crystal & space group & method & result \\
\hline
TiSe2 & R-3m, rhombohedral & r²SCAN+rVV10 & states at the Fermi level per eV per atom of its element (Ti 3d) 0.37; states at the Fermi level per eV per atom of its element (Se 4p) 0.080 \\
Y2SnSb & Cmcm & r²SCAN+rVV10 & states at the Fermi level per eV per atom of its element (Y 4d) 0.47; states at the Fermi level per eV per atom of its element (Sn 5s) 0.004; states at the Fermi level per eV per atom of its element (Sn 5p) 0.33; states at the Fermi level per eV per atom of its element (Sb 5s) 0.001; states at the Fermi level per eV per atom of its element (Sb 5p) 0.069 \\
RuMg3O6 & R-3, rhombohedral & DFT (r2SCAN) & states at the Fermi level per eV per atom of its element (Ru 4d) 1.15; states at the Fermi level per eV per atom of its element (O 2p) 0.31 \\
AuNbTiHf & P4mm, tetragonal & DFT (r2SCAN) & states at the Fermi level per eV per atom of its element (Hf 5d) 0.84; states at the Fermi level per eV per atom of its element (Ti 3d) 1.29; states at the Fermi level per eV per atom of its element (Nb 4d) 0.92; states at the Fermi level per eV per atom of its element (Au 5d) 0.16 \\
Al12Mn & Im-3, cubic & DFT (r2SCAN) & states at the Fermi level per eV per atom of its element (Mn 3d) 0.58; states at the Fermi level per eV per atom of its element (Al 3p) 0.18 \\
Sc4HfAl3 & P4/mmm & DFT (r2SCAN) & states at the Fermi level per eV per atom of its element (Sc 3d) 0.65; states at the Fermi level per eV per atom of its element (Hf 5d) 1.02; states at the Fermi level per eV per atom of its element (Al 3p) 0.18 \\
ReLu2B6 & Pbam, orthorhombic & DFT (r2SCAN) & states at the Fermi level per eV per atom of its element (Lu 5d) 0.14; states at the Fermi level per eV per atom of its element (Lu 4f) 0.012; states at the Fermi level per eV per atom of its element (Re 5d) 0.81; states at the Fermi level per eV per atom of its element (B 2p) 0.082 \\
In4HgSe3 & Pmn21, orthorhombic & r²SCAN+rVV10 & states at the Fermi level per eV per atom of its element (Hg 5d) 0.001; states at the Fermi level per eV per atom of its element (In 5s) 0.006; states at the Fermi level per eV per atom of its element (In 5p) 0.010; states at the Fermi level per eV per atom of its element (Se 4p) 0.011 \\